K₂TaNbO₆ in R3m, #160
functional: LDA
unit cell volume (hexagonal axes): 369.2 Å³
number of atoms in the cell: 30

TaRh2 in I41/amd
functional: r2SCAN
unit-cell volume (24 atoms): 357.4 Å³

Mg3As2 in R-3c
functional: r2SCAN
unit cell volume (hexagonal axes): 675.9 Å³
number of atoms in the cell: 30

Zn2Si2As3P in C2
functional: r2SCAN+rVV10
cell volume V: 329.3 Å³
number of atoms in the cell: 16

Au₂Ga in Fm3̄m, #225
functional: SCAN
unit-cell volume: 218.8 Å³
number of formula units Z: 4
volume per atom: 18.23 Å³

TaZrCN in R3m, #160
functional: optB88-vdW
volume of the conventional unit cell (hexagonal axes): 140.1 Å³
number of atoms in the cell: 12

YNi2B2C in I4/mmm
functional: PBEsol
cell volume V (Z = 2): 126.7 Å³
volume per atom: 10.56 Å³

Cd₆SSe₅ in P3m1, #156
functional: PBEsol
unit cell volume (12 atoms): 330.5 Å³